Calculations on the hafnium indium carbide Hf5In2C3 in R-3m with r2SCAN yield a C11 of 327 GPa, a C12 of 74.6 GPa, a C13 of 70.6 GPa, a C33 of 279 GPa, a C44 of 97.9 GPa and a C14 of 1.0 GPa. With r2SCAN, we obtain for intermetallic TiTaCo in Fmmm a C44 of 26.8 GPa, a C55 of 58.3 GPa and a C66 of 34.3 GPa.